DFT (r2SCAN) predicts that orthorhombic Pd9Si2 (space group Pnma, No. 62) (at 300 K) has a median mean free path of heat-carrying phonons of 14 nm, a median group velocity v_g of the heat carriers of 2.0 km s⁻¹ and a median heat-carrier lifetime of 5.6 ps.
r²SCAN+U predicts that rhombohedral SrNi2TeO6 (space group R3, No. 146) (at 600 K) has a median mean free path of heat-carrying phonons of 21 nm, a median group velocity v_g of the heat carriers of 3.2 km s⁻¹ and a median heat-carrier lifetime of 5.4 ps.
DFT (r2SCAN) gives cubic Rb2NaGaF6 (space group Fm-3m, No. 225) (at 300 K) a median mean free path of heat-carrying phonons of 27 nm, a median group velocity v_g of the heat carriers of 2.3 km s⁻¹ and a median heat-carrier lifetime of 11 ps.
r²SCAN+rVV10 predicts that trigonal SnB2O3F2 (space group P31m, No. 157) (at 300 K) has a median mean free path of heat-carrying phonons of 55 nm, a median group velocity v_g of the heat carriers of 3.0 km s⁻¹ and a median heat-carrier lifetime of 15 ps.
DFT (r2SCAN) predicts that rhombohedral GaAlAsP (space group R3m, No. 160) (at 300 K) has a median mean free path of heat-carrying phonons of 280 nm, a median group velocity v_g of the heat carriers of 3.2 km s⁻¹ and a median heat-carrier lifetime of 85 ps.
DFT (r2SCAN) gives monoclinic Ag2Mg3F8 (space group C2/m, No. 12) (at 300 K) a median mean free path of heat-carrying phonons of 7.2 nm, a median group velocity v_g of the heat carriers of 2.0 km s⁻¹ and a median heat-carrier lifetime of 4.2 ps.
DFT (r2SCAN) gives cubic AgSc5S8 (space group F-43m, No. 216) (at 600 K) a median mean free path of heat-carrying phonons of 24 nm, a median group velocity v_g of the heat carriers of 2.4 km s⁻¹ and a median heat-carrier lifetime of 9.3 ps.
DFT (r2SCAN) predicts that M'-dysprosium tantalate (at 300 K) has a median mean free path of heat-carrying phonons of 30 nm, a median group velocity v_g of the heat carriers of 2.7 km s⁻¹ and a median heat-carrier lifetime of 10 ps.
DFT (r2SCAN) predicts that tetragonal Cu6Fe2SnS8 (space group P-4m2, No. 115) (at 300 K) has a median mean free path of heat-carrying phonons of 130 nm, a median group velocity v_g of the heat carriers of 2.3 km s⁻¹ and a median heat-carrier lifetime of 40 ps.
r²SCAN+U predicts that Cs4CaNi3F12 (space group R-3m) (at 300 K) has a median mean free path of heat-carrying phonons of 18 nm, a median group velocity v_g of the heat carriers of 2.0 km s⁻¹ and a median heat-carrier lifetime of 8.5 ps.
DFT (r2SCAN) predicts that Ba3MgIr2O9 (space group P-3m1) (at 300 K) has a median mean free path of heat-carrying phonons of 48 nm, a median group velocity v_g of the heat carriers of 2.9 km s⁻¹ and a median heat-carrier lifetime of 15 ps.
DFT (r2SCAN) gives trigonal CaAl2Ge2O8 (space group P-3, No. 147) (at 300 K) a median mean free path of heat-carrying phonons of 48 nm, a median group velocity v_g of the heat carriers of 3.1 km s⁻¹ and a median heat-carrier lifetime of 12 ps.
DFT (r2SCAN) predicts that Dy2Cu(SO4)2(TeO3)2 (space group P-1) (at 600 K) has a median mean free path of heat-carrying phonons of 8.8 nm, a median group velocity v_g of the heat carriers of 2.4 km s⁻¹ and a median heat-carrier lifetime of 3.4 ps.
DFT (r2SCAN) gives AgCrZrS4 (space group Imma) (at 300 K) a median mean free path of heat-carrying phonons of 21 nm, a median group velocity v_g of the heat carriers of 2.3 km s⁻¹ and a median heat-carrier lifetime of 11 ps.
DFT (r2SCAN) gives CoAl2Cr3S8 (space group R3m) (at 300 K) a median mean free path of heat-carrying phonons of 140 nm, a median group velocity v_g of the heat carriers of 3.6 km s⁻¹ and a median heat-carrier lifetime of 28 ps.
DFT (r2SCAN) gives orthorhombic calcium indate (space group Pnma, No. 62) (at 300 K) a median mean free path of heat-carrying phonons of 13 nm, a median group velocity v_g of the heat carriers of 3.0 km s⁻¹ and a median heat-carrier lifetime of 4.3 ps.
r²SCAN+rVV10 gives orthorhombic LaScSe3 (space group Pnma, No. 62) (at 600 K) a median mean free path of heat-carrying phonons of 4.2 nm, a median group velocity v_g of the heat carriers of 1.9 km s⁻¹ and a median heat-carrier lifetime of 2.1 ps.
r²SCAN+rVV10 predicts that trigonal BaCa2P2 (space group P-3m1, No. 164) (at 600 K) has a median mean free path of heat-carrying phonons of 21 nm, a median group velocity v_g of the heat carriers of 2.5 km s⁻¹ and a median heat-carrier lifetime of 7.3 ps.
DFT (r2SCAN) predicts that cubic copper vanadium selenide (space group P-43m, No. 215) (at 600 K) has a median mean free path of heat-carrying phonons of 54 nm, a median group velocity v_g of the heat carriers of 1.8 km s⁻¹ and a median heat-carrier lifetime of 24 ps.
r²SCAN+rVV10 gives tetragonal ZrOTe (space group P4/nmm, No. 129) (at 600 K) a median mean free path of heat-carrying phonons of 24 nm, a median group velocity v_g of the heat carriers of 2.7 km s⁻¹ and a median heat-carrier lifetime of 7.8 ps.
DFT (r2SCAN) predicts that orthorhombic KY2CuS4 (space group Cmcm, No. 63) (at 600 K) has a median mean free path of heat-carrying phonons of 16 nm, a median group velocity v_g of the heat carriers of 2.5 km s⁻¹ and a median heat-carrier lifetime of 5.5 ps.
DFT (r2SCAN) gives triclinic scandium zirconate (space group P-1, No. 2) (at 600 K) a median mean free path of heat-carrying phonons of 14 nm, a median group velocity v_g of the heat carriers of 4.4 km s⁻¹ and a median heat-carrier lifetime of 3.0 ps.
DFT (r2SCAN) gives monoclinic RbSbO2 (space group C2/c, No. 15) (at 300 K) a median mean free path of heat-carrying phonons of 11 nm, a median group velocity v_g of the heat carriers of 2.1 km s⁻¹ and a median heat-carrier lifetime of 5.8 ps.
DFT (r2SCAN) gives tetragonal Zr2ON2 (space group I4/mmm, No. 139) (at 300 K) a median mean free path of heat-carrying phonons of 120 nm, a median group velocity v_g of the heat carriers of 4.1 km s⁻¹ and a median heat-carrier lifetime of 27 ps.
DFT (r2SCAN) predicts that tetragonal BaLa2Ta2N6 (space group I4/mmm, No. 139) (at 300 K) has a median mean free path of heat-carrying phonons of 14 nm, a median group velocity v_g of the heat carriers of 2.8 km s⁻¹ and a median heat-carrier lifetime of 6.9 ps.
DFT (r2SCAN) predicts that rhombohedral Cu3NbSe3S (space group R3m, No. 160) (at 600 K) has a median mean free path of heat-carrying phonons of 30 nm, a median group velocity v_g of the heat carriers of 2.0 km s⁻¹ and a median heat-carrier lifetime of 13 ps.
r²SCAN+U predicts that CoNb2O6 (space group Pbcn) (at 300 K) has a median mean free path of heat-carrying phonons of 34 nm, a median group velocity v_g of the heat carriers of 3.2 km s⁻¹ and a median heat-carrier lifetime of 8.3 ps.
DFT (r2SCAN) predicts that half-Heusler VCoSn (space group F-43m) (at 600 K) has a median mean free path of heat-carrying phonons of 22 nm, a median group velocity v_g of the heat carriers of 2.8 km s⁻¹ and a median heat-carrier lifetime of 7.3 ps.
r²SCAN+rVV10 gives NiPS3 (space group C2/m) (at 600 K) a median mean free path of heat-carrying phonons of 28 nm, a median group velocity v_g of the heat carriers of 3.6 km s⁻¹ and a median heat-carrier lifetime of 7.6 ps.
r²SCAN+rVV10 gives WMoTe4 (space group P-6m2) (at 600 K) a median mean free path of heat-carrying phonons of 53 nm, a median group velocity v_g of the heat carriers of 2.1 km s⁻¹ and a median heat-carrier lifetime of 21 ps.
DFT (r2SCAN) gives trigonal YScTeO6 (space group P-31c, No. 163) (at 600 K) a median mean free path of heat-carrying phonons of 24 nm, a median group velocity v_g of the heat carriers of 3.3 km s⁻¹ and a median heat-carrier lifetime of 6.4 ps.
DFT (r2SCAN) predicts that rhombohedral Mg2SeS (space group R-3m, No. 166) (at 300 K) has a median mean free path of heat-carrying phonons of 16 nm, a median group velocity v_g of the heat carriers of 3.2 km s⁻¹ and a median heat-carrier lifetime of 5.2 ps.